Sr6SeS5 [C2/m], interstitial Se | HSE06 (remark: further charges may be stable) | charge-state transition level (0/+2) referenced to the VBM: 0.38 eV | charge-state transition level (0/+2) under the CBM: 2.97 eV
antiperovskite Ca$_{3}$SnO [Pm$\bar{3}$m], lithium dopant on a calcium site (LiCa) | r²SCAN with HSE06 band edges | charge-state transition level (-1/0) referenced to the VBM: 0.00 eV | charge-state transition level (-1/0) under the CBM: 0.37 eV
Li4GeO4 [Cmcm], Mg on Li's site, site 8e at 0.16 0 0 | HSE06 | charge-state transition level (-1/+1) referenced to the VBM: 5.64 eV | charge-state transition level (-1/+1) under the CBM: 0.56 eV
Cs2Ac2ZrSe6 [C2/m], Ba on Cs's site | r²SCAN+rVV10 with HSE06 band edges (remark: further charges may be stable) | charge-state transition level (0/+1) referenced to the VBM: 2.34 eV | charge-state transition level (0/+1) under the CBM: 0.34 eV